DFT results

Crystal & Symmetry & Theory & K0 [GPa] & measured \\
\hline
ordered V3Mo0.5W1.5 & Amm2 & PET-MAD-S 1.6 (machine-learned potential) & 184 & - \\
BaSbAs2 & C2/m & r2SCAN+rVV10 & 39 & - \\
Ba2Pd6GeAs & R-3m & r²SCAN & 92 & - \\
SrRh2Si2 & Fddd & r²SCAN & 111 & - \\
Ti2NiRu & P4/mmm & r²SCAN & 194 & - \\
SrCu4Al6 & P-6m2 & r²SCAN & 96 & - \\
alpha-GeTe & R3m & r2SCAN+rVV10 & 37 & bulk modulus 49.9 GPa \\
Mg3RhCu & Cmcm & r²SCAN & 74 & - \\
kröhnkite-type Na2Mn(SO4)2·2H2O & - & r2SCAN+U & 45 & - \\
ZnSiO3 & Amm2 & MACE-MPA-0 (machine-learned potential) & 100 & ZnSiO3 (ilmenite): bulk modulus 216 GPa (K' assumed 4, static compression XRD) \\
Ag3Ga6Al & P-3m1 & r²SCAN & 78 & - \\
Ni4CuIn & F-43m & r²SCAN & 169 & - \\
Sc3ZnC & Cmcm & MACE-MPA-0 (machine-learned potential) & 72 & - \\
Hf5GaAs3 & P63/mcm & r²SCAN & 140 & - \\
SrCuIn3 & I4mm & PET-MAD-S 1.6 (machine-learned potential) & 53 & - \\
Cr3Rh2O12 & Pbcn & r2SCAN+U & 75 & - \\
SrAg4Sb2 & R-3m & r2SCAN+rVV10 & 62 & - \\
AgGaSe2 & P-4m2 & HSE06 & 55 & AgGaSe2 (chalcopyrite, I-42d): bulk modulus 59.8 GPa \\
Mg2PdGa3 & P63/mmc & r²SCAN & 89 & - \\
Sc5Ti4N7 & R-3m & r²SCAN & 199 & - \\
LuVO3 & Pnma & r2SCAN+U & 204 & - \\
TiMo2NiP4 & P-3m1 & r²SCAN & 189 & - \\
WTi3S4Se4 & R3m & SevenNet-l3i5 (machine-learned potential) & 40 & - \\
CaScF5 & C2/c & r²SCAN & 74 & - \\